compound	symmetry	theory	remark	result
Y2Ir	Pbcm, orthorhombic	r²SCAN	-	total magnetic moment 0.00 μB per formula unit
WI2Br2	Cmmm, orthorhombic	r2SCAN+U+rVV10	-	total spin moment per formula unit 2.0 μB
Th4AlGe	I422, tetragonal	r²SCAN	-	net magnetic moment 0.00 μB/formula unit
BaNbBi	I4/mmm, tetragonal	r2SCAN+rVV10	-	net magnetic moment 0.00 μB/formula unit
FeCu2Pt2Pd4	Imm2, orthorhombic	LDA	another spin order may be lower	magnetic moment 4.27 μB per formula unit
CoIr	P4/mmm	PBE	other calculations of this phase find no net moment	total magnetic moment per formula unit 1.26 μB
Fe2Co3Ge	P-3m1	r²SCAN	-	net moment per formula unit 10.89 μB
CrCu3	Pm-3m, cubic	rMGGAC	not the ground state	total magnetic moment 4.42 μB/formula unit
WMnB2	Amm2, orthorhombic	r²SCAN	-	magnetic moment per formula unit 0.00 μB
Bi3Ni3O11	Pn-3, cubic	r²SCAN	the magnetic order is undecided	magnetic moment 0.99 μB/formula unit
NiMoO4	Cmcm	r2SCAN+U	-	total magnetic moment 0.00 μB per formula unit
Nb5BeZn2	I4/mcm, tetragonal	r²SCAN	-	net magnetic moment 0.00 μB/formula unit
Sr2Mn2OTe2F2	I4/mmm, tetragonal	HSE06	-	total spin moment per formula unit 0.00 μB
SbTeCl	Pmn2_1, orthorhombic	r2SCAN+rVV10	-	net moment 0.00 μB/formula unit
NiCo2Te6	C2/m, monoclinic	r²SCAN	the magnetic order is undecided	total magnetic moment 0.78 μB/formula unit
CuPtTaO6	P4_2nm, tetragonal	r²SCAN	-	magnetic moment 0.00 μB per formula unit
La2Os3B5	C2, monoclinic	r²SCAN	-	total magnetic moment 0.00 μB per formula unit
Li2ZnGe3	P3m1, trigonal	r²SCAN	-	magnetic moment per formula unit 0.00 μB
TiFe3N	Pm-3m, cubic	optB88-vdW	another spin order may be lower	magnetic moment per formula unit 1.58 μB
Ga2W3Mo3Te6	P-6, hexagonal	r2SCAN+rVV10	-	magnetic moment 0.00 μB/formula unit
Mn4CN	Fdd2	PBEsol	another spin order may be lower	total spin moment 6.70 μB per formula unit
Zn3MoO6	Pna2_1, orthorhombic	r2SCAN+rVV10	-	magnetic moment per formula unit 0.00 μB
TiMnCo3SnSb	R3m, rhombohedral	r²SCAN	-	total spin moment 5.05 μB/formula unit
MnTe	Cmc21	vdW-DF2	-	magnetic moment 0.00 μB per formula unit